Calculated properties

We ran r²SCAN+rVV10 on CsY3In2Se6 (P-1) and found that its E_hull (compound itself excluded from the hull) is 35 meV atom⁻¹.